compound & space group & functional & phonon energy ħω below which 50% of the resistivity ρ(77 K) arises [meV] \\
\hline
Pd$_{3}$Te$_{4}$ & Fd$\bar{3}$m, #227 & PBEsol + spin-orbit coupling & 8.7 \\